Computed values

Calculations on Sr$_{4}$SeS$_{2}$Te (Pmmm) with r2SCAN yield a volume of the conventional unit cell (8 atoms) of 248.5 Å³ and a volume per atom of 31.06 Å³.
With PET-OMat-S (machine-learned potential), we obtain for Fe$_{3}$Cr (R$\bar{3}$m) (remark: not the ground state) a volume of the conventional unit cell (hexagonal axes, 12 atoms) of 129.3 Å³.
With PBEsol, we obtain for manganese selenide (R$\bar{3}$m) a volume of the conventional unit cell (hexagonal axes) of 111.5 Å³ and a number of atoms in the cell of 6.
Calculations on Cu$_{2}$Ca$_{2}$BaSi$_{2}$ (R$\bar{3}$m) with PBEsol yield a volume of the conventional unit cell (hexagonal axes, Z = 3) of 539.1 Å³.
Calculations on ordered Mg$_{0.5}$Cd$_{0.5}$Te (P3m1) with PET-OMat-S (machine-learned potential) yield a volume of the conventional unit cell of 141.7 Å³, a number of atoms in the cell of 4 and a volume per atom of 35.42 Å³.
Calculations on nitrogen (R$\bar{3}$c) with r2SCAN+D3(BJ) (remark: doubtful: two programs disagree under rev-vdW-DF2) yield a volume of the conventional unit cell (hexagonal axes) of 918.8 Å³, a number of atoms in the cell of 48 and a volume per atom of 19.14 Å³.
Calculations on 3R-molybdenum ditelluride (R3m) with LDA yield a volume of the conventional unit cell (hexagonal axes) of 224.0 Å³ and a number of atoms in the cell of 9.
With r2SCAN+U, we obtain for V3W(PO4)6 (P1) a volume of the conventional unit cell (34 atoms) of 444.0 Å³.
Calculations on TaVO$_{4}$ (P$\bar{4}$m2) with CHGNet 0.3.0 (machine-learned potential) yield a volume of the conventional unit cell (6 atoms) of 63.07 Å³ and a volume per atom of 10.51 Å³.
Calculations on CdHg3Te4 (P-4m2) with r2SCAN+D4 yield a volume of the conventional unit cell of 280.2 Å³ and a number of formula units Z of 1.
With rSCAN, we obtain for L12 HfPt3 (Pm-3m) a volume of the conventional unit cell of 64.45 Å³ and a number of atoms in the cell of 4.
With r2SCAN, we obtain for AuCa$_{2}$Sr$_{3}$ (Immm) a volume of the conventional unit cell of 544.1 Å³, a number of formula units Z of 2 and a volume per atom of 45.34 Å³.